r2SCAN+rVV10 gives a (101̄0) slab of SrMg₂Bi₂ [No. 164] (top layer half a layer of Sr, then MgBi, from the bulk band edges) a surface IP of 3.13 eV. r2SCAN+rVV10 predicts that 1L-MoTeSe/1L-ZrS₂ has an interlayer binding energy of 15.82 meV/Å², a separation between the two sheets of 3.36 Å and an interfacial dipole of -0.113 eV. HSEsol predicts that MnCoPtAu [Pmmm] (remark: not the ground state) has a volume per atom of 14.7 Å³/atom. r2SCAN with HSE06 band edges predicts that antisite Ir on the Bi sublattice in bismuth gallium iridium sulfide (BiGaIr2S6) [P21/m] (optimal growth conditions for forming the defect) (remark: further charges may be stable) has an E_form at the VBM (q = 0) of 1.61 eV and an E_form at the VBM (q = -2) of 4.12 eV. r2SCAN+rVV10 gives non-crystalline Ge₃₁Sb₂₃Te₂₁Se₂₅ (remark: a learned potential made the glass) a c_v (harmonic, 100 K) of 0.196 kJ/(kg K), a c_v (harmonic, 150 K) of 0.225 kJ/(kg K), a c_v (harmonic, 200 K) of 0.238 kJ/(kg K), a c_v (harmonic, 250 K) of 0.244 kJ/(kg K), a c_v (harmonic, 300 K) of 0.248 kJ/(kg K) and a c_v (harmonic, 400 K) of 0.252 kJ/(kg K). r2SCAN predicts that TaMnFeGa [No. 216] has a modulus of rigidity of 57.7 GPa, an E of 154 GPa, a Poisson coefficient of 0.34, a ρ_calc of 10.6 g cm⁻³, a bulk modulus of 156 GPa and a universal elastic anisotropy (A_U) of 4.4. r2SCAN predicts that SrFe₂Al₃ [No. 63] has a number of electrons in occupied 3d states per Fe atom of 6.8, an occupied Fe 3d band centre relative to E_F of -2.54 eV, a number of electrons in occupied 3p states per Al atom of 2.6 and an occupied Al 3p band centre relative to E_F of -2.86 eV. BLYP predicts that Ti₃WRu₂ [No. 123] has a volume per atom of 15.7 Å³/atom.